First-principles data

crystal & space group & theory & remark & result & measured \\
\hline
Ca2FeB10 & Pbam & r2SCAN & - & E_hull 44 meV atom⁻¹; cohesive energy Ec 5.84 eV/atom; DOS(EF) 0.03 per eV per atom; band value of the electronic specific heat coefficient 0.9 mJ/(mol K²); crystallographic density Dx 3.07 g cm⁻³ & - \\
Mn2ZrTaO8 & No. 65 & r2SCAN+U & - & E_hull 79 meV atom⁻¹; DOS(EF) 0.15 per eV per atom; band value of the electronic specific heat coefficient 4.3 mJ/(mol K²); crystallographic density Dx 6.35 g cm⁻³; heat of formation with spin-orbit effects included -2.696 eV/atom & - \\
Ti3Co4In & P4/mmm & r2SCAN & - & E_hull 17 meV atom⁻¹; cohesive energy Ec 4.76 eV/atom; DOS(EF) 0.35 per eV per atom; band value of the electronic specific heat coefficient 6.48 mJ/(mol K²); crystallographic density Dx 7.50 g cm⁻³ & - \\
La3ScIn12 & No. 123 & r2SCAN & - & E_hull 11 meV atom⁻¹; cohesive energy Ec 3.33 eV/atom; DOS(EF) 0.52 per eV per atom; band value of the electronic specific heat coefficient 19.7 mJ/(mol K²); crystallographic density Dx 7.33 g cm⁻³ & - \\
Nb3Co2Si & No. 227 & r2SCAN & - & E_hull 64 meV atom⁻¹; cohesive energy Ec 5.91 eV/atom; DOS(EF) 0.75 per eV per atom; band value of the electronic specific heat coefficient 10.56 mJ/(mol K²); crystallographic density Dx 8.16 g cm⁻³ & - \\
SnTeSe4 & No. 10 & r2SCAN+rVV10 & - & E_hull 19 meV atom⁻¹; cohesive energy Ec 3.01 eV/atom; DOS(EF) 0.04 per eV per atom; band value of the electronic specific heat coefficient 0.60 mJ/(mol K²); crystallographic density Dx 5.71 g cm⁻³; heat of formation with spin-orbit effects included -0.201 eV/atom & - \\
TiMoAl2 & No. 123 & r2SCAN & - & E_hull 49 meV atom⁻¹; cohesive energy Ec 4.72 eV/atom; DOS(EF) 0.56 per eV per atom; band value of the electronic specific heat coefficient 5.24 mJ/(mol K²); crystallographic density Dx 5.34 g cm⁻³ & - \\
LiCrN2 & No. 33 & r2SCAN & - & E_hull 119 meV atom⁻¹; cohesive energy Ec 4.26 eV/atom; DOS(EF) 0.28 per eV per atom; band value of the electronic specific heat coefficient 2.60 mJ/(mol K²); crystallographic density Dx 3.30 g cm⁻³ & - \\
V3Pd13 & Amm2 & r2SCAN & - & E_hull 21 meV atom⁻¹; cohesive energy Ec 4.42 eV/atom; DOS(EF) 0.73 per eV per atom; band value of the electronic specific heat coefficient 27.7 mJ/(mol K²); crystallographic density Dx 10.88 g cm⁻³ & - \\
Ta6CoRh5 & No. 71 & r2SCAN & - & E_hull 58 meV atom⁻¹; cohesive energy Ec 7.05 eV/atom; DOS(EF) 0.76 per eV per atom; band value of the electronic specific heat coefficient 21.4 mJ/(mol K²); crystallographic density Dx 14.91 g cm⁻³; heat of formation with spin-orbit effects included -0.418 eV/atom & - \\
LaSc2Se4 & Cmcm & r2SCAN & - & E_hull 8 meV atom⁻¹; cohesive energy Ec 5.25 eV/atom; DOS(EF) 0.38 per eV per atom; band value of the electronic specific heat coefficient 6.30 mJ/(mol K²); crystallographic density Dx 5.32 g cm⁻³ & - \\
CoGeAs & P21/c & r2SCAN & - & E_hull 60 meV atom⁻¹; cohesive energy Ec 3.94 eV/atom; DOS(EF) 0.31 per eV per atom; band value of the electronic specific heat coefficient 2.19 mJ/(mol K²); crystallographic density Dx 7.58 g cm⁻³ & - \\
La2RuIr3Si4 & P-4m2 & r2SCAN & - & E_hull 0.0 meV atom⁻¹; cohesive energy Ec 6.51 eV/atom; DOS(EF) 0.29 per eV per atom; band value of the electronic specific heat coefficient 6.8 mJ/(mol K²); crystallographic density Dx 10.03 g cm⁻³; heat of formation with spin-orbit effects included -1.084 eV/atom & - \\
Sc2HfCo9 & R-3m & r2SCAN & - & E_hull 39 meV atom⁻¹; cohesive energy Ec 4.93 eV/atom; DOS(EF) 1.14 per eV per atom; band value of the electronic specific heat coefficient 32.4 mJ/(mol K²); crystallographic density Dx 8.41 g cm⁻³; heat of formation with spin-orbit effects included -0.185 eV/atom & - \\
VSn2 & No. 140 & r2SCAN & - & E_hull 4 meV atom⁻¹; cohesive energy Ec 3.81 eV/atom; DOS(EF) 0.32 per eV per atom; band value of the electronic specific heat coefficient 2.25 mJ/(mol K²); crystallographic density Dx 7.63 g cm⁻³; heat of formation with spin-orbit effects included -0.078 eV/atom & - \\
ScRuRhSi & No. 216 & r2SCAN & - & E_hull 0.0 meV atom⁻¹; cohesive energy Ec 6.05 eV/atom; DOS(EF) 0.08 per eV per atom; band value of the electronic specific heat coefficient 0.72 mJ/(mol K²); crystallographic density Dx 8.19 g cm⁻³ & - \\
La3Pd6Zn2Al & No. 164 & r2SCAN & - & E_hull 107 meV atom⁻¹; cohesive energy Ec 4.30 eV/atom; DOS(EF) 0.48 per eV per atom; band value of the electronic specific heat coefficient 13.7 mJ/(mol K²); crystallographic density Dx 8.09 g cm⁻³ & - \\
ZrNi3P2 & No. 12 & r2SCAN & - & E_hull 47 meV atom⁻¹; cohesive energy Ec 5.32 eV/atom; DOS(EF) 0.48 per eV per atom; band value of the electronic specific heat coefficient 6.78 mJ/(mol K²); crystallographic density Dx 7.27 g cm⁻³ & - \\
TiCu3 & Pmmn & r2SCAN & - & E_hull 7 meV atom⁻¹; cohesive energy Ec 4.19 eV/atom; DOS(EF) 0.64 per eV per atom; band value of the electronic specific heat coefficient 6.08 mJ/(mol K²); crystallographic density Dx 7.86 g cm⁻³ & - \\
CrB-type NdPt & - & r2SCAN & 4f levels left out & E_hull 6 meV atom⁻¹; DOS(EF) 0.64 per eV per atom; band value of the electronic specific heat coefficient 3.00 mJ/(mol K²); crystallographic density Dx 11.69 g cm⁻³; heat of formation with spin-orbit effects included -1.227 eV/atom & NdPt (phase not stated): formation enthalpy = -208.8 kJ/mol (298 K, high temperature calorimetry) \\
Pd5AuZn4 & No. 123 & r2SCAN & - & E_hull 2 meV atom⁻¹; cohesive energy Ec 3.50 eV/atom; DOS(EF) 0.23 per eV per atom; band value of the electronic specific heat coefficient 5.4 mJ/(mol K²); crystallographic density Dx 11.45 g cm⁻³; heat of formation with spin-orbit effects included -0.518 eV/atom & - \\
ZrV3S6 & No. 182 & r2SCAN & - & E_hull 166 meV atom⁻¹; cohesive energy Ec 5.03 eV/atom; DOS(EF) 0.39 per eV per atom; band value of the electronic specific heat coefficient 9.2 mJ/(mol K²); crystallographic density Dx 4.00 g cm⁻³ & - \\
Mg2Pd5Au & No. 139 & r2SCAN & - & E_hull 13 meV atom⁻¹; cohesive energy Ec 3.91 eV/atom; DOS(EF) 0.81 per eV per atom; band value of the electronic specific heat coefficient 15.28 mJ/(mol K²); crystallographic density Dx 10.41 g cm⁻³; heat of formation with spin-orbit effects included -0.495 eV/atom & - \\
Ca3Pd2Ga2 & No. 57 & r2SCAN & - & E_hull 0.0 meV atom⁻¹; cohesive energy Ec 3.62 eV/atom; DOS(EF) 0.41 per eV per atom; band value of the electronic specific heat coefficient 6.79 mJ/(mol K²); crystallographic density Dx 4.97 g cm⁻³ & - \\
Ca2NiGa2 & No. 12 & r2SCAN & - & E_hull 42 meV atom⁻¹; cohesive energy Ec 3.36 eV/atom; DOS(EF) 0.59 per eV per atom; band value of the electronic specific heat coefficient 6.95 mJ/(mol K²); crystallographic density Dx 4.25 g cm⁻³ & - \\
La2Pd2Pt5Sb & No. 127 & r2SCAN & - & E_hull 64 meV atom⁻¹; cohesive energy Ec 5.56 eV/atom; DOS(EF) 0.27 per eV per atom; band value of the electronic specific heat coefficient 6.4 mJ/(mol K²); crystallographic density Dx 13.74 g cm⁻³; heat of formation with spin-orbit effects included -0.818 eV/atom & - \\
Ca2Rh3Si & No. 194 & r2SCAN & - & E_hull 68 meV atom⁻¹; cohesive energy Ec 4.86 eV/atom; DOS(EF) 0.66 per eV per atom; band value of the electronic specific heat coefficient 9.36 mJ/(mol K²); crystallographic density Dx 6.75 g cm⁻³ & - \\
CaIrGe2 & Cmcm & r2SCAN & - & E_hull 53 meV atom⁻¹; cohesive energy Ec 4.86 eV/atom; DOS(EF) 0.40 per eV per atom; band value of the electronic specific heat coefficient 3.80 mJ/(mol K²); crystallographic density Dx 8.24 g cm⁻³; heat of formation with spin-orbit effects included -0.610 eV/atom & - \\
φ-Mn3Al10 & - & r2SCAN & - & E_hull 0.0 meV atom⁻¹; cohesive energy Ec 3.72 eV/atom; DOS(EF) 0.33 per eV per atom; band value of the electronic specific heat coefficient 10.1 mJ/(mol K²); crystallographic density Dx 3.75 g cm⁻³ & density = 3.708 g/cm³ (X-ray) \\
Ta2Ru5B2P & No. 127 & r2SCAN & - & E_hull 0.0 meV atom⁻¹; cohesive energy Ec 6.93 eV/atom; DOS(EF) 0.23 per eV per atom; band value of the electronic specific heat coefficient 5.3 mJ/(mol K²); crystallographic density Dx 12.35 g cm⁻³; heat of formation with spin-orbit effects included -0.616 eV/atom & - \\
La5In4 & No. 12 & r2SCAN & - & E_hull 34 meV atom⁻¹; cohesive energy Ec 3.83 eV/atom; DOS(EF) 0.66 per eV per atom; band value of the electronic specific heat coefficient 13.95 mJ/(mol K²); crystallographic density Dx 6.33 g cm⁻³ & - \\
Sc2FeAl & No. 123 & r2SCAN & - & E_hull 78 meV atom⁻¹; cohesive energy Ec 4.32 eV/atom; DOS(EF) 0.75 per eV per atom; band value of the electronic specific heat coefficient 7.08 mJ/(mol K²); crystallographic density Dx 3.96 g cm⁻³ & - \\